Computed values

Task: estimate the PBEsol result for CsRbZn₂P₂ (P3̄m1) (remark: doubtful).
Answer: static permittivity 13

Q: What does r2SCAN give for SrRuSi (P4/nmm)?
A: The field gradient Vzz (Sr) is -3.17 ×10²¹ V/m², the field gradient's asymmetry (Sr) is 0.00, the quadrupole coupling size (Sr) is 23.4 MHz, the highest NQR line (Sr) is 3.89 MHz, the field gradient Vzz (Ru) is 9.82 ×10²¹ V/m² and the field gradient's asymmetry (Ru) is 0.00.

Q: What does r²SCAN+rVV10 with HSE06 band edges give for C2/m NbAs2(001) on P-3m1 AgScSe2(10-10) (remark: this method failed a lab check: a barrier's change between two metals on one substrate)?
A: The electron barrier is 0.640 eV and the hole barrier is 0.711 eV.

Q: What does HSE06 with spin–orbit coupling give for the GaN/In₀.₃₇₅Al₀.₅Ga₀.₁₂₅N interface, strained to ZnO (0001)?
A: The electron barrier from the first layer into the second is -0.393 eV and the calculated first layer's gap is 3.036 eV.

Task: estimate the r2SCAN result for Nd4GeO8 (Pnma).
Answer: field gradient Vzz (Ge) 2.54 ×10²¹ V/m², field gradient's asymmetry (Ge) 0.32, quadrupole coupling size (Ge) 12.0 MHz and highest NQR line (Ge) 1.99 MHz

Task: estimate the r²SCAN+rVV10 result for I41/a BaAu2O4(112) on F-43m CdTe(110).
Answer: shortest distance across 2.16 Å and interface dipole -0.248 eV

Q: What does HSE06+D3(BJ) give for TiReS2Te2 (P3m1)?
A: The calculated band gap is 0.0 eV.

Task: estimate the r2SCAN result for IrV₂O₆ (P4₂/mnm).
Answer: bulk modulus 257 GPa

Task: estimate the r²SCAN with HSE06 band edges result for an interstitial H atom (Hᵢ) in scheelite-type LuVO₄ (I4₁/a) (at the chemical potential limit most favorable to the defect).
Answer: formation energy with Fermi level at valence band top (charge +1) -1.67 eV, formation energy with Fermi level at valence band top (charge 0) 1.28 eV and formation energy with Fermi level at valence band top (charge -1) 6.28 eV

Q: What does HSE06 give for a defect pair of P substituting for Si and P substituting for Si (P_Si–P_Si) in sinoite (Si₂N₂O)?
A: The binding energy (positive if they attract) (P_Si(+1) + P_Si(+1) → P_Si–P_Si(+2)) is -0.86 eV, the binding energy (positive if they attract) (P_Si(-1) + P_Si(+1) → P_Si–P_Si(0)) is 1.89 eV and the binding energy (positive if they attract) (P_Si(-1) + P_Si(-1) → P_Si–P_Si(-2)) is 0.28 eV.

Task: estimate the r²SCAN+rVV10 result for melt-quenched amorphous Ti₁₇La₁₂.₄Hf₆O₆₄.₆ (remark: a learned potential made the glass; this method failed its lab check; its conductivities tend to be low).
Answer: Allen-Feldman thermal conductivity (600 K) 0.965 W/(m K)

Q: What does rev-vdW-DF2 give for GeSb4Te6S (P-3m1)?
A: The net moment is 0.0 μB/atom.

Task: estimate the r²SCAN+rVV10 result for C₁₄H₁₅ClN₂ (P2₁).
Answer: calculated band gap 3.5 eV

Task: estimate the r2SCAN result for Ti₃SiN₂ (P6₃/mmc).
Answer: bulk modulus 219 GPa

Q: What does HSE06 with spin–orbit coupling give for conduction-band electrons in Te₄O₉ (R3̄)?
A: The highest power factor over relaxation time (300 K) is 4.6 ×10¹⁰ W/(m K² s), the highest power factor over relaxation time (600 K) is 12 ×10¹⁰ W/(m K² s) and the highest power factor over relaxation time (900 K) is 18 ×10¹⁰ W/(m K² s).

Task: estimate the PBEsol result for Pt₂In₃ (P3̄m1).
Answer: elastic constant C33 226.2 GPa, elastic constant C44 47.52 GPa, Poisson's ratio (Hill average) 0.345, longitudinal speed of sound in a polycrystal 3.916 km/s, transverse speed of sound in a polycrystal 1.904 km/s and elastic Debye temperature 235.3 K